First-principles data

Compound, Symmetry, Case, Functional, Lowest zone-center optical phonon frequency (negative if imaginary) [cm⁻¹]
AgCuIn2Te4, I-4, at 4 GPa, DFT (PBEsol), 26.93
Ca3Sc2O6, I4/mmm, -, vdW-DF2, -108.1